{"formula": "orthorhombic LaCeTaN4", "sg": "No. 63", "xc": "r2SCAN", "hole mass (along a) [m_e]": 0.57, "hole mass (along b) [m_e]": 0.65, "hole mass (along c) [m_e]": 1.2}
{"formula": "UZr2S6", "sg": "P-31m", "xc": "r²SCAN+rVV10", "hole mass (in the ab plane) [m_e]": 0.65, "hole mass (along c) [m_e]": 38}
{"formula": "LaAgAsF", "sg": "P4/nmm", "xc": "r2SCAN", "hole mass (in the ab plane) [m_e]": 0.22, "hole mass (along c) [m_e]": 3.4}
{"formula": "triclinic FeVMoO7", "sg": "No. 2", "xc": "r²SCAN+U", "hole mass (at 5° from the normal to the ac plane) [m_e]": 5.9, "hole mass (at 12° from a) [m_e]": 21}
{"formula": "monoclinic RbLiHgBr4", "sg": "No. 11", "xc": "r²SCAN+rVV10", "hole mass (along b) [m_e]": 0.46, "hole mass (at 4° from the normal to the bc plane) [m_e]": 5.4, "hole mass (at 4° from c) [m_e]": 27}
{"formula": "Ca(VO)2(PO4)2", "sg": "Fdd2", "xc": "r²SCAN+U", "hole mass (along c) [m_e]": 4.0, "hole mass (along b) [m_e]": 9.1, "hole mass (along a) [m_e]": 14}
{"formula": "triclinic C24H32N10NiO10", "sg": "No. 2", "xc": "r²SCAN+rVV10", "hole mass (at 5° from [1−10]) [m_e]": 8.5, "hole mass (at 8° from [110]) [m_e]": 15}
{"formula": "triclinic Mn3F10", "sg": "No. 2", "xc": "r²SCAN+U", "hole mass (at 16° from [101]) [m_e]": 0.48, "hole mass (at 4° from a) [m_e]": 0.56}
{"formula": "Cs2RbHoCl6", "sg": "P21/c", "xc": "r²SCAN+rVV10", "hole mass (along b) [m_e]": 10, "hole mass (at 2° from a) [m_e]": 21}
{"formula": "triclinic BaIr2F12", "sg": "No. 2", "xc": "r²SCAN+rVV10", "hole mass (at 10° from a) [m_e]": 10, "hole mass (at 3° from b) [m_e]": 50}
{"formula": "monoclinic SbOBr", "sg": "No. 12", "xc": "r²SCAN+rVV10", "hole mass (at 2° from a) [m_e]": 0.36, "hole mass (along b) [m_e]": 1.1, "hole mass (at 2° from the normal to the ab plane) [m_e]": 8.0}
{"formula": "orthorhombic CsRbMnF5", "sg": "No. 47", "xc": "r²SCAN+U", "hole mass (along a) [m_e]": 1.0}
{"formula": "CsZnInCl4", "sg": "P21/m", "xc": "r²SCAN+rVV10", "hole mass (along a) [m_e]": 0.60, "hole mass (normal to the ab plane) [m_e]": 7.0, "hole mass (along b) [m_e]": 11}
{"formula": "rhombohedral Ra2La2MgTi3O12", "sg": "No. 166", "xc": "r2SCAN", "hole mass (in the ab plane) [m_e]": 1.9, "hole mass (along c) [m_e]": 2.8}
{"formula": "monoclinic NiS6F2", "sg": "No. 12", "xc": "r²SCAN+rVV10", "hole mass (at 23° from the normal to the ab plane) [m_e]": 1.3, "hole mass (along [10−1]) [m_e]": 2.3, "hole mass (along b) [m_e]": 3.1}
{"formula": "orthorhombic CaCu2O4", "sg": "No. 57", "xc": "r2SCAN", "hole mass (along a) [m_e]": 3.1, "hole mass (along c) [m_e]": 6.7, "hole mass (along b) [m_e]": 20}
{"formula": "monoclinic RbTl2PaCl8", "sg": "No. 10", "xc": "r²SCAN+rVV10", "hole mass (at 4° from c) [m_e]": 3.4, "hole mass (along b) [m_e]": 13, "hole mass (at 4° from the normal to the bc plane) [m_e]": 26}
{"formula": "monoclinic BaTiO3", "sg": "No. 15", "xc": "r2SCAN", "hole mass (at 2° from c) [m_e]": 0.90, "hole mass (along b) [m_e]": 7.8, "hole mass (at 2° from the normal to the bc plane) [m_e]": 13}
{"formula": "monoclinic Tl4VBr7", "sg": "No. 12", "xc": "r²SCAN+U+rVV10", "hole mass (at 9° from the normal to the ab plane) [m_e]": 0.94, "hole mass (along b) [m_e]": 1.0, "hole mass (at 9° from a) [m_e]": 1.7}
{"formula": "TlHCO2", "sg": "Pnna", "xc": "r2SCAN", "hole mass (along a) [m_e]": 0.55, "hole mass (along b) [m_e]": 2.0, "hole mass (along c) [m_e]": 6.7}
{"formula": "hexagonal Ca2ZnP2", "sg": "No. 194", "xc": "r2SCAN", "hole mass (in the ab plane) [m_e]": 0.80, "hole mass (along c) [m_e]": 1.8}
{"formula": "VPO4", "sg": "Pnma", "xc": "r²SCAN+U", "hole mass (along b) [m_e]": 3.3, "hole mass (along c) [m_e]": 4.2, "hole mass (along a) [m_e]": 27}
{"formula": "CuGaF6", "sg": "C2/m", "xc": "r²SCAN+rVV10", "hole mass (along b) [m_e]": 9.9, "hole mass (at 2° from a) [m_e]": 30}
{"formula": "Fr2NpS4", "sg": "I4/mmm", "xc": "r²SCAN+rVV10", "hole mass (in the ab plane) [m_e]": 1.0, "hole mass (along c) [m_e]": 10}